When a statistically disordered mixed crystal of Y₀.₂₅In₀.₇₅TaO₄ [P2/c] is calculated with HSE06, the Ec(k) − E_VBM at zone-boundary k = (0, 0.5, 0) is 5.61 eV, the Ec(Γ) − E_VBM is 5.64 eV, the band gap from the valence band maximum to the conduction band edge near k = (0.28, 0.37, −0.37) is 5.74 eV and the band gap from the valence band maximum to the conduction band edge near k = (0.28, 0.48, −0.26) is 5.79 eV.
We ran HSE06 on a statistically disordered mixed crystal of Ga₀.₅In₀.₅TaO₄ [P2/c] and found that its band gap from the valence band maximum to the conduction band edge near k = (0.29, 0.49, 0.35) is 5.44 eV and its Ec(k) − E_VBM at zone-boundary k = (0, 0.5, 0) is 5.60 eV.